{"compound": "Mg14VZn", "space_group": "P-6m2", "method": "r2SCAN meta-GGA", "bulk modulus B_0 [GPa]": 44}
{"compound": "SmMn2Ge2", "space_group": "I4/mmm", "method": "r2SCAN meta-GGA", "stiffness coefficient c11 [GPa]": 158, "stiffness coefficient c12 [GPa]": 45.7, "stiffness coefficient c13 [GPa]": 50.0, "stiffness coefficient c33 [GPa]": 151, "stiffness coefficient c44 [GPa]": 56.1, "stiffness coefficient c66 [GPa]": 53.9}
{"compound": "Ca2Ag2Au3", "space_group": "C2/m", "method": "r2SCAN meta-GGA", "Bader partial charge averaged over Ca sites [e]": 1.44, "Bader partial charge averaged over Ag sites [e]": -0.29, "Bader partial charge averaged over Au sites [e]": -0.77}
{"compound": "Y4ZnSe2S", "space_group": "P2/m", "method": "r2SCAN meta-GGA", "ε″ (interband, 3 eV)": 5.5, "ε″ (interband, 5 eV)": 4.8}